Calculated properties

Within r2SCAN, from the elastic constants, RbNi2S2 [I4/mmm] is found to have a polycrystalline longitudinal sound velocity of 4.43 km s⁻¹, a transverse elastic wave velocity v_t of the polycrystalline material of 2.61 km s⁻¹ and a Debye temperature θ_D calculated from elastic constants of 321 K.

ZnBeB2O5 [P2_1/c] was studied in r2SCAN, from the elastic constants, where its polycrystalline longitudinal sound velocity equals 7.09 km s⁻¹, its transverse elastic wave velocity v_t of the polycrystalline material equals 4.07 km s⁻¹ and its Debye temperature θ_D calculated from elastic constants equals 615 K.